First-principles data

We ran DFT (PBEsol) on MnSr2SeO6 (space group I4/m, #87) (remark: not the ground state) and found that its elastic constant C44 is 22.66 GPa, its largest spin moment on one atom is 2.562 μB, its Poisson's ratio (Hill average) is 0.361, its longitudinal speed of sound in a polycrystal is 6.382 km/s, its transverse speed of sound in a polycrystal is 2.976 km/s and its elastic Debye temperature is 440.0 K. When NbCo2Al (space group P4/mmm) is calculated with PET-OMat-S (machine-learned potential), the elastic constant C44 is 100.3 GPa, the Poisson's ratio (Hill average) is 0.304, the longitudinal speed of sound in a polycrystal is 6.233 km/s, the transverse speed of sound in a polycrystal is 3.308 km/s and the elastic Debye temperature is 469.0 K. When CuRhF6 (space group P-31c) is calculated with SevenNet-l3i5+D3(BJ) (machine-learned potential), the elastic constant C44 is 26.52 GPa and the Poisson's ratio (Hill average) is 0.247. When Ba2SrTi3O9 (space group P3m1) is calculated with MACE-MPA-0 (machine-learned potential), the elastic constant C44 is 38.60 GPa, the Poisson's ratio (Hill average) is 0.292, the longitudinal speed of sound in a polycrystal is 5.789 km/s, the transverse speed of sound in a polycrystal is 3.137 km/s and the elastic Debye temperature is 442.1 K. When SnAl2S (space group I-42d, #122) is calculated with PET-OMAD-S (machine-learned potential), the elastic constant C44 is 28.45 GPa, the Poisson's ratio (Hill average) is 0.318, the longitudinal speed of sound in a polycrystal is 4.895 km/s, the transverse speed of sound in a polycrystal is 2.531 km/s and the elastic Debye temperature is 290.5 K. We ran PET-MAD-S 1.6 (machine-learned potential) on KLaF4 (space group P4/mmm, #123) and found that its elastic constant C44 is 25.63 GPa, its Poisson's ratio (Hill average) is 0.271, its longitudinal speed of sound in a polycrystal is 4.939 km/s, its transverse speed of sound in a polycrystal is 2.769 km/s and its elastic Debye temperature is 356.5 K. We ran SevenNet-0 (machine-learned potential) on YRu2GeSi (space group I4mm) and found that its elastic constant C44 is 33.53 GPa, its Poisson's ratio (Hill average) is 0.363, its longitudinal speed of sound in a polycrystal is 5.138 km/s, its transverse speed of sound in a polycrystal is 2.385 km/s and its elastic Debye temperature is 308.3 K.